Eliashberg theory (on r2SCAN's linear response, with PBEsol's spin-orbit correction) predicts that trigonal Ti₂HfN₃ (space group P3̄m1, #164) (spin-orbit: if heavy) has a superconducting Tc within the isotropic approximation to Eliashberg theory of 11.7 K, an anisotropic Eliashberg Tc (r2SCAN, with any spin-orbit correction) of 11.9 K, an electron-phonon coupling constant λ of 0.80, an α²F-weighted log-average phonon energy from r2SCAN, including any correction for SOC of 29.1 meV, a Sommerfeld coefficient γ (r2SCAN, SOC-corrected where applicable) of 9.13 mJ/(mol K²) and a London magnetic penetration depth of the defect-free crystal (r2SCAN plus any SOC correction) of 40 nm.
isotropic Eliashberg theory in r2SCAN gives orthorhombic Mg₆Ca₆Ba (space group Immm, #71) a superconducting Tc within the isotropic approximation to Eliashberg theory of 0.0 K.
isotropic Eliashberg theory in r2SCAN predicts that tetragonal InZn₁₀Ca (space group I4₁/amd, #141) has a superconducting Tc within the isotropic approximation to Eliashberg theory of 0.0 K.
isotropic Eliashberg theory in r2SCAN gives orthorhombic Ti₂ZrO (space group Cmmm, #65) a superconducting Tc within the isotropic approximation to Eliashberg theory of 0.0 K.
isotropic Eliashberg theory in r2SCAN predicts that hexagonal W₂ScC₃ (space group P6₃/mcm, #193) has a superconducting Tc within the isotropic approximation to Eliashberg theory of 0.0 K.
isotropic Eliashberg theory in PBEsol predicts that orthorhombic Sc₃S₄ (space group Cmmm, #65) has a superconducting Tc within the isotropic approximation to Eliashberg theory of 0.0 K.
isotropic Eliashberg theory in r2SCAN predicts that monoclinic Ru₂PaY₂ (space group C2/c, #15) has a superconducting Tc within the isotropic approximation to Eliashberg theory of 10.2 K.